Computed values

[r²SCAN] LiNb3Cl8 in Cmce: Pugh ratio (K/G) = 1.81, longitudinal wave speed c_L = 3.59 km s⁻¹, transverse speed of sound = 2.03 km s⁻¹, Debye sound velocity v_D = 2.26 km s⁻¹, T_Debye = 233 K, amorphous limit of the lattice thermal conductivity = 0.51 W/mK
[r²SCAN] Zr2RhIr in Cmcm: 44 component of the elastic stiffness tensor in Voigt notation = 95.5 GPa, 55 component of the elastic stiffness tensor in Voigt notation = 77.4 GPa, 66 component of the elastic stiffness tensor in Voigt notation = 53.2 GPa
[optPBE-vdW] scandium(III) chloride in Pmmn: median of the optical transition energies = 6.801 eV
[r²SCAN] La4O4Se2S in Amm2, at 600 K: lattice thermal conductivity along the a axis = 2.3 W/mK, κ_ph ∥ b = 2.8 W/mK, c-axis phonon thermal conductivity k_ph = 1.1 W/mK
[HSEsol] Mg2HfAl in P4/mmm: min. optical phonon freq. at Γ (imag. as negative) = 187.3 1/cm
[r²SCAN] Cu3Mn3Se8 in R-3m: first-neighbor distance r(Cu–Se) = 2.37 Å, first-neighbor distance r(Mn–Se) = 2.51 Å
[r²SCAN] La2Rh3CuP4 in P-4m2: formation enthalpy = -1.13 eV atom⁻¹
[r²SCAN+U] Ag2GaCrO4 in P-3m1: 11 component of the elastic stiffness tensor in Voigt notation = 255 GPa, 12 component of the elastic stiffness tensor in Voigt notation = 87.6 GPa, 13 component of the elastic stiffness tensor in Voigt notation = 91.9 GPa, 33 component of the elastic stiffness tensor in Voigt notation = 432 GPa, 44 component of the elastic stiffness tensor in Voigt notation = 14.4 GPa, 14 component of the elastic stiffness tensor in Voigt notation = 1.8 GPa